compound & symmetry & experiment & method & result \\
\hline
Li2SnSe3·7H2O & P-1 & density = 2.501 g/cm³ (triclinic, calculated from X-ray cell) & r²SCAN+rVV10 & energy above hull 0.0 meV/atom; cohesive energy 3.56 eV/atom; density 2.57 g/cm³; formation energy with spin-orbit coupling -1.064 eV/atom \\
Sc3Mg12Ag & P4/mmm & - & r²SCAN & bulk modulus 46 GPa \\
Ni3Pt4V2 & C2/m & - & r²SCAN & resistivity times mean free path along worst axis 18.4 ×10⁻¹⁶ Ω m² \\
At2Ca2Cl5Cs3 & I4/mmm & - & r²SCAN+rVV10 & electrons per atom (filled shells, Cs 5p) 6.0; band centre from the valence band top (filled shells, Cs 5p) -7.20 eV; electrons per atom (filled shells, At 6p) 5.7; band centre from the valence band top (filled shells, At 6p) -0.52 eV; electrons per atom (filled shells, Cl 3p) 5.8; band centre from the valence band top (filled shells, Cl 3p) -2.53 eV \\